Calculated properties

Pb2Fe(CN)6 (P-3), compare: mixture / GGA-PBEsol / GGA-PBEsol atomic volume: 16.50 Å3/atom / PBEsol formation energy: 0.223 eV/atom
Mg3In (Fm-3m), compare: structure / GGA-PBEsol / GGA-PBEsol atomic volume: 22.13 Å3/atom / PBEsol formation energy: -0.053 eV/atom
La2Rh3Ge5 (Ibam), compare: mixture / GGA-PBEsol / GGA-PBEsol atomic volume: 18.38 Å3/atom / PBEsol formation energy: -0.887 eV/atom
UMnSbN (P4/nmm), compare: mixture / GGA-PBEsol / GGA-PBEsol atomic volume: 16.80 Å3/atom / PBEsol formation energy: -0.633 eV/atom / maximum local magnetic moment (PBEsol): 2.75 Bohr magnetons